Calculated properties

Rb2Cd3O4 (Cm)
functional: DFT-r2SCAN
net spin moment: 0.00 Bohr magnetons per atom